| Formula | Symmetry | Theory | Remark | Result |
|---|---|---|---|---|
| R-3m LaCuO2(01-12) on R-3m NaHoS2(10-14) | - | r²SCAN+rVV10 with HSE06 band edges | 4f levels left out | valence band discontinuity ΔEv (positive if higher in the film) -0.42 eV; conduction band discontinuity ΔEc (positive if higher in the film) 0.29 eV |
| orthorhombic Y6Ni2Zn | #71 | r²SCAN | - | D(EF) 0.88 per eV per atom |
| monoclinic CaZn3O4 | #8 | r²SCAN | - | static dielectric constant κ 9.1 |
| hexagonal Ca3SiO5 | #186 | r²SCAN | - | bulk/shear modulus ratio 1.88; longitudinal wave velocity 7.62 km/s; sound velocity vT (shear mode) 4.25 km/s; average elastic wave velocity vm 4.73 km/s; θD 590 K; κ_min 1.6 W/(m K) |
| SrCa2Pd6PtB2 | R-3m | r²SCAN | - | CIELAB lightness 80; CIELAB a* -3; CIELAB yellow-blue coordinate b* 6; C* (CIELAB color) 7 |
| orthorhombic Mg5Cu6Al | #71 | r²SCAN | - | dNN(Cu–Al) 2.53 Å; dNN(Mg–Cu) 2.63 Å |
| triclinic Er2(SeO3)3 | #2 | r²SCAN shifted to the HSE06 gap | 4f levels left out | threshold energy for direct absorption of 1 per micrometer 5.65 eV; calculated absorption onset relative to the band gap 0.15 eV; threshold energy for direct absorption of 10 per micrometer 5.92 eV; direct absorption coefficient at 589 nm 0.00 per μm; ideal solar cell efficiency for a 0.5 μm thick absorber with direct absorption only 0.0 % |
| monoclinic Sr8Mn2PtN8 | #12 | r²SCAN | - | net magnetic moment μ 0.00 μB/atom |